First-principles data

r2SCAN gives Ca3BCNCl2 (space group Pnma) (temp. 600 K) a median mean free path of heat-carrying phonons of 4.9 nm, a median velocity of the phonons responsible for heat conduction of 2.7 km s⁻¹ and a median relaxation time of heat-carrying phonons of 1.8 ps. r2SCAN+rVV10 gives AgMnInTe3 (space group Cm) (at 300 K) a median mean free path of heat-carrying phonons of 61 nm, a median velocity of the phonons responsible for heat conduction of 1.5 km s⁻¹ and a median relaxation time of heat-carrying phonons of 32 ps. r2SCAN+U gives BiMnO(PO4) (space group P21/c) (temp. 300 K) a median mean free path of heat-carrying phonons of 23 nm, a median velocity of the phonons responsible for heat conduction of 2.3 km s⁻¹ and a median relaxation time of heat-carrying phonons of 8.9 ps. r2SCAN predicts that Zn2PtO4 (space group Imma) (at 300 K) has a median mean free path of heat-carrying phonons of 150 nm, a median velocity of the phonons responsible for heat conduction of 2.8 km s⁻¹ and a median relaxation time of heat-carrying phonons of 45 ps. r2SCAN predicts that La3LuBeS7 (space group P63) (temp. 600 K) has a median mean free path of heat-carrying phonons of 24 nm, a median velocity of the phonons responsible for heat conduction of 2.3 km s⁻¹ and a median relaxation time of heat-carrying phonons of 7.4 ps. r2SCAN gives YS2 (space group P21/c) (temp. 600 K) a median mean free path of heat-carrying phonons of 6.0 nm, a median velocity of the phonons responsible for heat conduction of 2.8 km s⁻¹ and a median relaxation time of heat-carrying phonons of 2.1 ps. r2SCAN predicts that VFeRuAl (space group F-43m) (at 300 K) has a median mean free path of heat-carrying phonons of 71 nm, a median velocity of the phonons responsible for heat conduction of 3.8 km s⁻¹ and a median relaxation time of heat-carrying phonons of 18 ps. r2SCAN+U gives VP2O7 (space group Fdd2) (temp. 300 K) a median mean free path of heat-carrying phonons of 7.5 nm, a median velocity of the phonons responsible for heat conduction of 2.7 km s⁻¹ and a median relaxation time of heat-carrying phonons of 2.8 ps.